At the PBEsol level, Sn$_2$Pt$_2$Mg$_3$ (#166) shows a unit cell volume (hexagonal axes) of 401.0 Å³, a number of formula units Z of 3 and a volume per atom of 19.10 Å³. According to r²SCAN, Zn3BN3 (R3c) has a volume of the unit cell (hexagonal axes) of 443.1 Å³ and a number of formula units Z of 6. At the HSE06 level, Ra$_2$NaO$_6$Cl (#225) shows a volume of the unit cell of 553.2 Å³ and a number of formula units Z of 4. According to MS1, CdBeSeTe (#156) has a cell volume of 102.5 Å³ and a number of formula units Z of 1. According to r2SCAN+rVV10, Mn$_9$Te$_8$ (#1) has a unit-cell volume of 419.0 Å³, a number of formula units Z of 1 and a volume per atom of 24.65 Å³. According to r2SCAN+rVV10, Ag3NbSe4 (I-42m) has a volume of the conventional unit cell of 420.0 Å³, a number of formula units Z of 2 and a volume per atom of 26.25 Å³. At the HSE06+D3 level, Ti$_3$ZrS$_8$ (#166) shows a cell volume V (hexagonal axes) of 754.2 Å³, a number of formula units Z of 3 and a volume per atom of 20.95 Å³. According to PET-OMAD-S (machine-learned potential), příbramite (copper antimony diselenide) has a conventional cell volume (16 atoms) of 368.7 Å³. At the r²SCAN level, In$_4$GaP$_4$Bi (#44) shows a volume of the conventional unit cell of 535.3 Å³ and a number of formula units Z of 2. According to r²SCAN, B19 PtNb has a cell volume V of 64.86 Å³ and a number of formula units Z of 2. According to HSE06, Cd$_2$SrO$_3$ (#164) has a volume of the conventional unit cell of 85.20 Å³ and a number of formula units Z of 1. At the r²SCAN level, Fe2Ga (P6222) shows a volume of the conventional unit cell of 112.8 Å³ and a number of atoms in the cell of 9. At the MACE-MPA-0+D3(BJ) (machine-learned potential) level, Ir$_4$Sb$_4$Te$_3$S (#146) shows a volume of the unit cell (hexagonal axes, 36 atoms) of 760.9 Å³. According to PBEsol, Al$_2$SrTe$_4$ (#97) has a unit cell volume (14 atoms) of 448.2 Å³. According to PET-OMat-S (machine-learned potential), C14 Laves phase Fe$_2$Ti has a cell volume V (12 atoms) of 152.2 Å³ and a volume per atom of 12.68 Å³. According to r²SCAN, GaV$_2$C (#194) has a unit cell volume (8 atoms) of 94.24 Å³.